Calculated properties

Compound & Symmetry & Case & Functional & Result & measured \\
\hline
trigonal MgGeF6 (magnesium hexafluorogermanate) & #149 & - & HSE & theoretical minimum direct energy gap 8.68 eV; theoretical band-gap energy (incl. SOC) 8.54 eV & - \\
monoclinic Cs2K4Cu2O5 & #5 & - & r2SCAN+U & theoretical minimum direct energy gap 1.29 eV & - \\
orthorhombic Ca3CoO4 & #47 & - & HSE & theoretical minimum direct energy gap 2.88 eV & - \\
LuCrO3 & Pnma & - & HSE & theoretical minimum direct energy gap 4.52 eV & - \\
monoclinic KSb5S8 & #7 & after r2SCAN+rVV10 structural relaxation & HSE06 with spin-orbit coupling & theoretical minimum direct energy gap 2.13 eV & optical gap = 1.82 eV (crystalline) \\
tetragonal Ag2CdSnTe4 & #82 & - & HSE & theoretical minimum direct energy gap 0.77 eV & - \\
cubic Cs2BaOsO6 & #225 & - & HSE & theoretical minimum direct energy gap 2.30 eV; theoretical band-gap energy (incl. SOC) 2.23 eV; theoretical direct band gap with SOC 2.25 eV & - \\
GaAsS4 & I-4 & - & HSE & theoretical minimum direct energy gap 3.22 eV & - \\